V3MoCu4Al4 (I4mm) / PBEsol / incompressibility: 156 GPa
Pb3Sn2Se4Te (R3m) / HSE06 / E_f: -0.48 eV per atom